VO2F (space group C2/m); r2SCANh; magnetic moment per formula unit: 0.00 μB
Ca2NdMn6Si6 (space group I4/mmm); r²SCAN (remark: 4f moments left out); magnetic moment: 0.00 μB/formula unit
YNi3Rh3As4 (space group P-6m2); r²SCAN; magnetic moment: 0.00 μB/formula unit
RbLaMn4As4 (space group C2/m); PBE; total spin moment: 0.00 μB/formula unit
Ra3Ba2Zr3O11 (space group P4/mmm); r²SCAN; magnetic moment per formula unit: 0.00 μB
Co8Ga (space group I4/mmm); PBEsol; net moment per formula unit: 11.47 μB
LiVP4O12·6H2O (space group P-1); r2SCAN+rVV10 (remark: the magnetic order is undecided); total magnetic moment: 2.00 μB/formula unit
Sn3WO6 (space group C2/c); r2SCAN+rVV10; magnetic moment per formula unit: 0.00 μB